Calculated properties

Q: What does r²SCAN with HSE06 band edges give for a substitutional C impurity at the P site (CP) in tetragonal Be₂GeP₄Sn [No. 82] (at the defect's most favorable μ limit)?
A: The formation energy with Fermi level in mid gap is 2.09 eV.

Q: What does r²SCAN with HSE06 band edges give for interstitial O in La2TiO5 [Pnma] (in the growth that favours it most) (remark: further charges may be stable)?
A: The formation energy with Fermi level in mid gap is 0.41 eV.

Q: What does r²SCAN with HSE06 band edges give for a substitutional Mg impurity at the Cu site (MgCu) in monoclinic CuScSe₃Sr [No. 11] (at the defect's most favorable μ limit)?
A: The formation energy with Fermi level in mid gap is 0.94 eV.

Q: What does r²SCAN with HSE06 band edges give for Sn on Bi's site in Bi3TaO7 [P-1] (site 2i at 0.27 0.54 0.87, in the growth that favours it most)?
A: The formation energy with Fermi level in mid gap is 1.43 eV.

Task: estimate the r²SCAN+rVV10 with HSE06 band edges result for the S self-interstitial (Sᵢ) in rhombohedral MoS₂ (at the defect's most favorable μ limit).
Answer: formation energy with Fermi level in mid gap 3.07 eV

Task: estimate the r²SCAN with HSE06 band edges result for a substitutional B impurity at the Si site (BSi) in langasite-type Al₃Ca₃NbO₁₄Si₂ (at the defect's most favorable μ limit).
Answer: formation energy with Fermi level in mid gap 0.58 eV

Q: What does r²SCAN with HSE06 band edges give for Co on Zn's site in AgZnVO4 [I-4] (in equilibrium with the phases into which the crystal would decompose) (remark: further charges may be stable)?
A: The formation energy with Fermi level in mid gap is 0.92 eV.

Task: estimate the r²SCAN with HSE06 band edges result for Li on Sr's site in Sr3ZnPtO6 [R-3c] (in the growth that favours it most) (remark: further charges may be stable).
Answer: formation energy with Fermi level in mid gap 0.27 eV